Calculated properties

* monoclinic Ti$_4$Co$_2$Al$_5$ (P2/m, monoclinic): HSE06 conventional cell volume (11 atoms) 165.9 Å³, volume per atom 15.08 Å³
* orthorhombic TaRh$_5$ (Cmmm, orthorhombic): r2SCAN conventional cell volume (12 atoms) 171.0 Å³
* rhombohedral SrCdSn$_2$O$_6$ (R3, rhombohedral): MACE-MPA-0 (machine-learned potential) volume of the unit cell (hexagonal axes) 430.8 Å³, number of atoms in the cell 30
* orthorhombic ZrRu$_2$O$_7$ (Pnna, orthorhombic): r2SCAN+rVV10 cell volume 448.8 Å³, number of atoms in the cell 40, volume per atom 11.22 Å³